KV3Sb5 (space group P6/mmm) was studied in r2SCAN+rVV10, where its unit cell volume equals 232.0 Å³, its number of formula units Z equals 1 and its volume per atom equals 25.78 Å³.
monoclinic TiTa2O6 (space group Cm, No. 8) was studied in GGA-PBEsol, where its unit cell volume equals 407.3 Å³ and its number of atoms in the cell equals 36.
Within r²SCAN, tetragonal CuRh4Sc3 (space group P4/mmm, No. 123) is found to have a unit cell volume (Z = 1) of 123.5 Å³ and a volume per atom of 15.44 Å³.
monoclinic Mo2YN5 (space group P2_1/c, No. 14) was studied in r²SCAN, where its unit cell volume (Z = 4) equals 489.6 Å³.